compound  symmetry  theory  remark  result
SrZnSnSe4  Ama2  r²SCAN+rVV10 and r²SCAN  signs depend on the cell's orientation  piezoelectric strain constant d15 3.6 pC/N; piezoelectric strain constant d24 -5.1 pC/N; piezoelectric strain constant d31 0.2 pC/N; piezoelectric strain constant d32 -1.8 pC/N; piezoelectric strain constant d33 0.1 pC/N
Ba3MgTiWO9  P63mc  r2SCAN  signs depend on the cell's orientation  piezoelectric strain constant d15 -0.6 pC/N; piezoelectric strain constant d31 -0.3 pC/N; piezoelectric strain constant d33 1.4 pC/N